Computed values

compound; symmetry; method; result
Y2Ni16Zn; R3m; r2SCAN; "electrons per atom (filled shells, Y 4d) 2.3; band centre from the Fermi level (filled shells, Y 4d) -2.88 eV; electrons per atom (filled shells, Ni 3d) 8.9; band centre from the Fermi level (filled shells, Ni 3d) -2.10 eV; electrons per atom (filled shells, Zn 3d) 10; band centre from the Fermi level (filled shells, Zn 3d) -7.48 eV"
Sc5Co2Te; I4/mcm; r2SCAN; "electrons per atom (filled shells, Sc 3d) 1.9; band centre from the Fermi level (filled shells, Sc 3d) -1.58 eV; electrons per atom (filled shells, Co 3d) 7.9; band centre from the Fermi level (filled shells, Co 3d) -1.77 eV; electrons per atom (filled shells, Te 5s) 1.7; band centre from the Fermi level (filled shells, Te 5s) -12.75 eV"
Ti5PtSb2; I4/mcm; r2SCAN; "electrons per atom (filled shells, Ti 3d) 3.0; band centre from the Fermi level (filled shells, Ti 3d) -1.56 eV; electrons per atom (filled shells, Pt 5d) 8.8; band centre from the Fermi level (filled shells, Pt 5d) -4.20 eV; electrons per atom (filled shells, Sb 5s) 1.5; band centre from the Fermi level (filled shells, Sb 5s) -10.49 eV"
Mg3AgAu; C2/m; r2SCAN; "electrons per atom (filled shells, Ag 4d) 9.9; band centre from the Fermi level (filled shells, Ag 4d) -5.39 eV; electrons per atom (filled shells, Au 5d) 9.8; band centre from the Fermi level (filled shells, Au 5d) -5.17 eV"
Ni4Co2PdSe12; C2/m; r2SCAN+rVV10; "electrons per atom (filled shells, Ni 3d) 8.6; band centre from the Fermi level (filled shells, Ni 3d) -2.72 eV; electrons per atom (filled shells, Co 3d) 7.7; band centre from the Fermi level (filled shells, Co 3d) -1.85 eV; electrons per atom (filled shells, Pd 4d) 9.0; band centre from the Fermi level (filled shells, Pd 4d) -3.15 eV"
CsTmZnTe3; Cmcm; r2SCAN+rVV10; "electrons per atom (filled shells, Cs 5p) 6.0; band centre from the valence band top (filled shells, Cs 5p) -8.64 eV; electrons per atom (filled shells, Tm 5d) 1.9; electrons per atom (filled shells, Zn 3d) 10; band centre from the valence band top (filled shells, Zn 3d) -7.00 eV; electrons per atom (filled shells, Te 5s) 1.8"
Y8P3NS4; R-3m; r2SCAN; "electrons per atom (filled shells, Y 4d) 1.9; band centre from the Fermi level (filled shells, Y 4d) -3.60 eV; electrons per atom (filled shells, P 3p) 3.9; band centre from the Fermi level (filled shells, P 3p) -3.40 eV; electrons per atom (filled shells, N 2p) 4.2; band centre from the Fermi level (filled shells, N 2p) -3.62 eV"
RaLaNiRuO6; I-4; r2SCAN+U; "electrons per atom (filled shells, Ru 4d) 5.6; band centre from the valence band top (filled shells, Ru 4d) -4.07 eV; electrons per atom (filled shells, O 2p) 5.0; band centre from the valence band top (filled shells, O 2p) -2.77 eV"
EuPdGe3; I4mm; r2SCAN; "electrons per atom (filled shells, Eu 5d) 1.7; band centre from the Fermi level (filled shells, Eu 5d) -3.77 eV; electrons per atom (filled shells, Eu 4f) 6.8; band centre from the Fermi level (filled shells, Eu 4f) -0.47 eV; electrons per atom (filled shells, Pd 4d) 9.2; band centre from the Fermi level (filled shells, Pd 4d) -4.06 eV"
Cs6Au3BrCl2; C2/m; r2SCAN+rVV10; "electrons per atom (filled shells, Cl 3p) 5.8; band centre from the valence band top (filled shells, Cl 3p) -1.81 eV"
La6RuRh2Ir; R3; r2SCAN; "electrons per atom (filled shells, Rh 4d) 8.4; band centre from the Fermi level (filled shells, Rh 4d) -2.51 eV; electrons per atom (filled shells, Ir 5d) 8.0; band centre from the Fermi level (filled shells, Ir 5d) -2.63 eV"
Au4HgP10; R3m; r2SCAN; "electrons per atom (filled shells, Au 5d) 9.6; band centre from the Fermi level (filled shells, Au 5d) -4.52 eV; electrons per atom (filled shells, Hg 5d) 9.9; band centre from the Fermi level (filled shells, Hg 5d) -7.21 eV; electrons per atom (filled shells, P 3p) 3.5; band centre from the Fermi level (filled shells, P 3p) -4.54 eV"
Sn2SbTe4; Cmmm; r2SCAN+rVV10; "electrons per atom (filled shells, Sn 5s) 1.7; band centre from the Fermi level (filled shells, Sn 5s) -6.46 eV; electrons per atom (filled shells, Sn 5p) 2.1; electrons per atom (filled shells, Sb 5s) 1.9; band centre from the Fermi level (filled shells, Sb 5s) -8.71 eV; electrons per atom (filled shells, Sb 5p) 2.7"
Fe5Co3; C2; r2SCAN; "electrons per atom (filled shells, Fe 3d) 6.7; band centre from the Fermi level (filled shells, Fe 3d) -2.89 eV; electrons per atom (filled shells, Co 3d) 7.8; band centre from the Fermi level (filled shells, Co 3d) -2.89 eV"
Ca2PdSn2; P4/mbm; r2SCAN; "electrons per atom (filled shells, Pd 4d) 9.4; band centre from the Fermi level (filled shells, Pd 4d) -2.93 eV; electrons per atom (filled shells, Sn 5s) 1.6; band centre from the Fermi level (filled shells, Sn 5s) -7.40 eV; electrons per atom (filled shells, Sn 5p) 3.5; band centre from the Fermi level (filled shells, Sn 5p) -2.19 eV"
Ba2Pd3AuBi4; P-4m2; r2SCAN+rVV10; "electrons per atom (filled shells, Bi 6s) 1.8; band centre from the Fermi level (filled shells, Bi 6s) -11.09 eV; electrons per atom (filled shells, Bi 6p) 3.7; band centre from the Fermi level (filled shells, Bi 6p) -2.89 eV"
Ni3Si; Pmmn; r2SCAN; "electrons per atom (filled shells, Ni 3d) 8.9; band centre from the Fermi level (filled shells, Ni 3d) -2.16 eV; electrons per atom (filled shells, Si 3p) 3.1; band centre from the Fermi level (filled shells, Si 3p) -5.03 eV"
Ti5In2Ga; I4/mmm; r2SCAN; "electrons per atom (filled shells, Ti 3d) 2.9; band centre from the Fermi level (filled shells, Ti 3d) -1.28 eV; electrons per atom (filled shells, In 5s) 1.1; band centre from the Fermi level (filled shells, In 5s) -6.32 eV; electrons per atom (filled shells, In 5p) 2.5; band centre from the Fermi level (filled shells, In 5p) -3.23 eV"
C8H10Cl2O4Pb2; P21/c; r2SCAN+rVV10; "electrons per atom (filled shells, C 2p) 2.7; band centre from the valence band top (filled shells, C 2p) -4.36 eV; electrons per atom (filled shells, O 2p) 4.7; band centre from the valence band top (filled shells, O 2p) -3.25 eV; electrons per atom (filled shells, Cl 3p) 5.5; band centre from the valence band top (filled shells, Cl 3p) -1.61 eV"
CsCo2Cl6; C2/m; r2SCAN+U+rVV10; "electrons per atom (filled shells, Cs 5p) 6.0; band centre from the valence band top (filled shells, Cs 5p) -6.37 eV; electrons per atom (filled shells, Co 3d) 7.2; band centre from the valence band top (filled shells, Co 3d) -3.18 eV; electrons per atom (filled shells, Cl 3p) 5.5; band centre from the valence band top (filled shells, Cl 3p) -2.14 eV"
La3RuPd; P-1; r2SCAN; "electrons per atom (filled shells, La 5d) 2.1; band centre from the Fermi level (filled shells, La 5d) -1.80 eV; electrons per atom (filled shells, La 4f) 0.2; band centre from the Fermi level (filled shells, La 4f) -1.85 eV; electrons per atom (filled shells, Ru 4d) 7.3; band centre from the Fermi level (filled shells, Ru 4d) -2.21 eV"
TiV3C; Pnma; r2SCAN; "electrons per atom (filled shells, Ti 3d) 2.8; band centre from the Fermi level (filled shells, Ti 3d) -1.32 eV; electrons per atom (filled shells, V 3d) 4.0; band centre from the Fermi level (filled shells, V 3d) -1.63 eV; electrons per atom (filled shells, C 2p) 3.5; band centre from the Fermi level (filled shells, C 2p) -4.02 eV"
V3FeAs4; Pm; r2SCAN; "electrons per atom (filled shells, V 3d) 3.9; band centre from the Fermi level (filled shells, V 3d) -1.89 eV; electrons per atom (filled shells, Fe 3d) 6.7; band centre from the Fermi level (filled shells, Fe 3d) -2.78 eV; electrons per atom (filled shells, As 4s) 1.6; band centre from the Fermi level (filled shells, As 4s) -11.50 eV"
NbNi9Cu2; P4/mmm; r2SCAN; "electrons per atom (filled shells, Nb 4d) 4.4; band centre from the Fermi level (filled shells, Nb 4d) -3.54 eV; electrons per atom (filled shells, Ni 3d) 8.8; band centre from the Fermi level (filled shells, Ni 3d) -2.05 eV; electrons per atom (filled shells, Cu 3d) 9.7; band centre from the Fermi level (filled shells, Cu 3d) -2.92 eV"